R-3m Ti5Al2C3(0001) on an Ibam SiSe2(010) substrate | r2SCAN+rVV10 (remark: this method failed a lab check: work of separation) | work of separation: 2.75 J m⁻²
P42/mnm GeO2(100) on P21/m ZrS3(001) | r2SCAN+rVV10 | work of separation: 0.25 J m⁻² | closest atomic contact across the interface: 3.06 Å | dipole potential step across the interface: 0.11 eV